DFT results

crystal & symmetry & theory & result \\
\hline
CaBiTiO$_{5}$ & P2$_{1}$/c, No. 14 & DFT-r2SCAN & minimum Ti–O interatomic distance 1.83 Å; minimum Bi–O interatomic distance 2.17 Å; minimum Ca–O interatomic distance 2.23 Å \\
Na$_{3}$InCr$_{2}$Se$_{6}$ & C2/m, No. 12 & DFT-r2SCAN & minimum Cr–Se interatomic distance 2.58 Å; minimum In–Se interatomic distance 2.74 Å; minimum Na–Se interatomic distance 2.90 Å \\
Rb$_{2}$Pt$_{3}$Te$_{4}$ & Fmmm, No. 69 & r²SCAN+rVV10 & minimum Pt–Te interatomic distance 2.63 Å; NN Rb–Rb separation 3.59 Å \\
Ti$_{8}$CN$_{4}$ & P$\bar{4}$m2, No. 115 & DFT-r2SCAN & minimum Ti–N interatomic distance 2.00 Å; minimum Ti–C interatomic distance 2.10 Å \\
Cs$_{2}$TcI$_{5}$Cl & I4mm, No. 107 & r²SCAN+rVV10 & minimum Tc–Cl interatomic distance 2.38 Å; minimum Tc–I interatomic distance 2.73 Å; minimum Cs–I interatomic distance 3.97 Å \\
SrSb$_{2}$Te$_{4}$ & Cmcm, No. 63 & r²SCAN+rVV10 & minimum Sb–Te interatomic distance 2.98 Å; minimum Sr–Te interatomic distance 3.23 Å \\
LaMnOSe$_{2}$ & C2/m, No. 12 & DFT-r2SCAN & minimum Mn–O interatomic distance 1.94 Å; minimum La–O interatomic distance 2.41 Å; minimum Mn–Se interatomic distance 2.59 Å \\
HoPS$_{4}$ & I4$_{1}$/acd, No. 142 & DFT-r2SCAN & minimum P–S interatomic distance 2.03 Å; minimum Ho–S interatomic distance 2.80 Å \\
KLiCdSe$_{2}$ & P3m1, No. 156 & r²SCAN+rVV10 & minimum Li–Se interatomic distance 2.59 Å; minimum Cd–Se interatomic distance 2.60 Å; minimum K–Se interatomic distance 3.25 Å \\
NaLiPo & Pnma & r²SCAN+rVV10 & minimum Li–Po interatomic distance 2.88 Å; minimum Na–Po interatomic distance 3.22 Å \\
ordered NiI$_{0.5}$Br$_{1.5}$ & P$\bar{3}$m1, No. 164 & r²SCAN+U+rVV10 & minimum Ni–Br interatomic distance 2.57 Å; minimum Ni–I interatomic distance 2.71 Å \\
stage-1 EuC$_{6}$ & - & DFT-r2SCAN & NN C–C separation 1.44 Å; minimum Eu–C interatomic distance 2.79 Å \\
ZrV2Ru5B2 & P4/mbm & DFT-r2SCAN & minimum Ru–B interatomic distance 2.14 Å; minimum Zr–Ru interatomic distance 2.63 Å; minimum V–B interatomic distance 2.65 Å \\
La2CdSi2 & P4/mbm & DFT-r2SCAN & NN Si–Si separation 2.38 Å; minimum Cd–Si interatomic distance 3.05 Å; minimum La–Si interatomic distance 3.14 Å \\
NbNiPt6 & Fmmm & DFT-r2SCAN & NN Pt–Pt separation 2.70 Å; minimum Nb–Pt interatomic distance 2.75 Å; minimum Ni–Pt interatomic distance 2.75 Å \\
La$_{2}$Ni$_{5}$Pt$_{5}$ & Pmmm, No. 47 & DFT-r2SCAN & NN Ni–Ni separation 2.43 Å; minimum Ni–Pt interatomic distance 2.53 Å; minimum La–Ni interatomic distance 2.98 Å \\